First-principles data

SrCaZr$_8$(PO$_4$)$_{12}$ in P$\bar{1}$, #2
functional: r2SCAN
average Bader volume of Sr: 18.9 Å3
average Bader volume of Ca: 14.3 Å3
average Bader volume of Zr: 10.1 Å3
average Bader volume of P: 2.8 Å3
average Bader volume of O: 17.0 Å3

BaBiZnF7 in P21/c
functional: r2SCAN
average Bader volume of Ba: 24.2 Å3
average Bader volume of Bi: 16.4 Å3
average Bader volume of Zn: 8.7 Å3
average Bader volume of F: 14.1 Å3

Ta$_3$WCr$_8$ in P3m1, #156
functional: r2SCAN
average Bader volume of Ta: 14.9 Å3
average Bader volume of W: 18.2 Å3
average Bader volume of Cr: 12.3 Å3

C$_4$H$_{12}$AgCsN$_2$O$_8$S$_4$ in C2/c, #15
functional: r2SCAN+rVV10
average Bader volume of Cs: 36.2 Å3
average Bader volume of Ag: 23.8 Å3
average Bader volume of C: 10.7 Å3
average Bader volume of O: 17.8 Å3
average Bader volume of N: 14.0 Å3
average Bader volume of H: 5.7 Å3

C$_{13}$H$_{14}$Cl$_2$N$_2$O$_2$RuS in P$\bar{1}$, #2
functional: r2SCAN+rVV10
average Bader volume of N: 11.7 Å3
average Bader volume of H: 6.2 Å3
average Bader volume of Ru: 12.2 Å3
average Bader volume of C: 11.0 Å3
average Bader volume of O: 15.4 Å3
average Bader volume of S: 15.2 Å3

Mg$_3$In$_2$Ga$_2$ in C2/m, #12
functional: r2SCAN
average Bader volume of Mg: 8.3 Å3
average Bader volume of In: 31.2 Å3
average Bader volume of Ga: 31.5 Å3

E-phase TiNiSi
functional: r2SCAN
average Bader volume of Ti: 9.9 Å3
average Bader volume of Ni: 13.3 Å3
average Bader volume of Si: 15.6 Å3

CsCaBiI6 in P312
functional: r2SCAN+rVV10
average Bader volume of Cs: 41.6 Å3
average Bader volume of Ca: 14.7 Å3
average Bader volume of Bi: 24.7 Å3
average Bader volume of I: 56.4 Å3

CaSn in Cmcm, #63
functional: r2SCAN
average Bader volume of Ca: 16.2 Å3
average Bader volume of Sn: 44.4 Å3

MAX-phase Hf$_2$GeC
functional: r2SCAN
average Bader volume of Hf: 13.1 Å3
average Bader volume of Ge: 23.2 Å3
average Bader volume of C: 13.9 Å3

Y2NiIr3P4 in P-4m2
functional: r2SCAN
average Bader volume of Y: 14.3 Å3
average Bader volume of Ni: 12.6 Å3
average Bader volume of Ir: 19.2 Å3
average Bader volume of P: 14.9 Å3

BaGa$_3$ in P6$_3$/mmc, #194
functional: r2SCAN
average Bader volume of Ba: 29.3 Å3
average Bader volume of Ga: 25.0 Å3